Computed values

- tetragonal V₇Co [I4/mmm]: r2SCAN unit cell volume 203.1 Å³, number of atoms in the cell 16, volume per atom 12.69 Å³
- rhombohedral europous carbonate (EuCO₃) [R3m]: r2SCAN volume of the unit cell (hexagonal axes, Z = 3) 190.1 Å³
- HfZrBi2S2 [Imm2]: HSE06 unit cell volume 279.4 Å³, number of atoms in the cell 12
- rhombohedral LiLuTe₂ [R-3m]: HSE06 unit cell volume (hexagonal axes, 12 atoms) 332.7 Å³
- hexagonal Ba₄OBr₆ [P6₃mc]: PET-OMat-S (machine-learned potential) unit cell volume 773.3 Å³, number of formula units Z 2
- rhombohedral TaWMoN₃ [R3]: PET-OMat-S (machine-learned potential) unit cell volume (hexagonal axes, Z = 3) 189.1 Å³
- Ga2Al3N3P2 [R3m]: SevenNet-0 (machine-learned potential) cell volume V (hexagonal axes) 428.1 Å³, number of atoms in the cell 30
- monoclinic Ca₂ZrTaN₄ [P2/m]: r2SCAN unit cell volume (8 atoms) 100.7 Å³, volume per atom 12.59 Å³
- orthorhombic Tl₂Ga₂SeTe₃ [Fmm2]: PET-OMAD-S (machine-learned potential) unit cell volume 913.8 Å³, number of formula units Z 4
- orthorhombic MoFeSi [Pnma]: r2SCAN conventional cell volume 156.6 Å³, number of formula units Z 4, volume per atom 13.05 Å³
- omega-zirconium: EAM (force field) unit cell volume (3 atoms) 69.96 Å³
- K2NiF4-type SRO214: PBE+D3 cell volume (14 atoms) 190.0 Å³